Simulation summary

formula  space group  theory  result
TlYTe2  I4/mcm  rSCAN  volume of the unit cell 576.3 Å³; number of formula units Z 4
HgZnSeSO8  Pm  PW91  volume of the conventional unit cell 154.7 Å³; number of atoms in the cell 12
TlRhSnBr6  R3  vdW-DF-cx  unit-cell volume (hexagonal axes, 27 atoms) 769.0 Å³; volume per atom 28.48 Å³
K4Ag2AsBi  Amm2  PET-MAD-S 1.6+D3(BJ) (machine-learned potential)  unit cell volume 505.7 Å³; number of atoms in the cell 16; volume per atom 31.60 Å³
thallium metavanadate  Pbcm  r2SCAN meta-GGA  unit cell volume (Z = 4) 333.2 Å³; volume per atom 16.66 Å³
AgCuHgGeTe4  I-4  DFT (PBEsol)  cell volume (16 atoms) 472.6 Å³
body-centered cubic molybdenum  -  EAM (force field)  unit cell volume 31.26 Å³; number of atoms in the cell 2
ordered CdSe0.25Te0.75  Pm  SevenNet-l3i5 (machine-learned potential)  unit cell volume (8 atoms) 278.7 Å³
Sr2Ca2PtSbTe3  P6_3/mmc  r2SCAN meta-GGA  unit-cell volume 571.0 Å³; number of atoms in the cell 18; volume per atom 31.72 Å³
LiCa3RuO6  R-3c  r2SCAN meta-GGA  unit cell volume (hexagonal axes, Z = 6) 786.7 Å³; volume per atom 11.92 Å³
LiScGeO4  Pnma  r2SCAN+rVV10  volume of the unit cell (Z = 4) 313.3 Å³
Cd4At7Cl  P1  DFT (PBEsol)  volume of the conventional unit cell (Z = 1) 506.1 Å³
WC-type tantalum nitride  -  DFT (PBEsol)  unit cell volume 21.26 Å³; number of atoms in the cell 2; volume per atom 10.63 Å³
NbW3S2Se6  Pm  PBE+D3(BJ)  volume of the conventional unit cell 233.0 Å³; number of atoms in the cell 12; volume per atom 19.42 Å³
Sm4NiCd  F-43m  r2SCAN meta-GGA  volume of the unit cell (96 atoms) 2577 Å³
Mg4AuBi2Sb3  Pm  DFT (PBE)  conventional cell volume 309.4 Å³; number of atoms in the cell 10
cadmium aluminate  Imma  PET-OMat-S (machine-learned potential)  unit cell volume 305.7 Å³; number of formula units Z 4
Ge2PtS2Te  P3m1  DFT (PBEsol)  cell volume V (Z = 1) 116.0 Å³; volume per atom 19.33 Å³
YCu5S4  R3m  r2SCAN meta-GGA  volume of the unit cell (hexagonal axes) 1477 Å³; number of atoms in the cell 90; volume per atom 16.41 Å³
copper antimony disulfide  R-3m  PBEsol+SOC  cell volume V (hexagonal axes) 217.4 Å³; number of formula units Z 3; volume per atom 18.12 Å³
CoNi2Cu  P4/mmm  r2SCAN meta-GGA  unit-cell volume 43.06 Å³; number of formula units Z 1; volume per atom 10.76 Å³
LuLi4  I4/m  BEEF-vdW  volume of the conventional unit cell 211.2 Å³; number of formula units Z 2
K3PaSe4  Cmcm  r2SCAN+rVV10  unit cell volume (Z = 4) 1010 Å³; volume per atom 31.57 Å³
Y2NiZn  Amm2  DFT (PBEsol)  cell volume V 167.6 Å³; number of formula units Z 2; volume per atom 20.95 Å³
Ag5NO4Se  P4/nmm  DFT (PBEsol)  volume of the unit cell 312.0 Å³; number of atoms in the cell 22
magnesium orthogermanate  I-42d  r2SCAN meta-GGA  unit cell volume 340.4 Å³; number of formula units Z 4
K2Na3TlO4  Ibam  r2SCAN meta-GGA  volume of the conventional unit cell 790.0 Å³; number of formula units Z 4; volume per atom 19.75 Å³
Hf3ZrTi2Au3Cu3  Cmm2  r2SCAN meta-GGA  volume of the unit cell 414.7 Å³; number of atoms in the cell 24
BiSe2S3F  P1  DFT-LDA  cell volume V (Z = 1) 154.0 Å³
Ni2B  I4/mcm  PET-OMat-S (machine-learned potential)  unit-cell volume 104.8 Å³; number of atoms in the cell 12
Cd4SSe2Te  P3m1  Stillinger-Weber (force field)  unit cell volume 227.1 Å³; number of atoms in the cell 8
Cu2Cl3  R-3c  PET-OMAD-S (machine-learned potential)  conventional cell volume (hexagonal axes, Z = 6) 521.9 Å³